First-principles data

Compound  Space group  Functional  Result
K2Si4O9  P63/m  revTPSS  conventional cell volume (30 atoms) 367.2 Å³
CsPbIBr$_{2}$ (cesium lead iodide dibromide)  P4/mmm  DFT-PBE  conventional cell volume (Z = 1) 232.1 Å³; volume per atom 46.43 Å³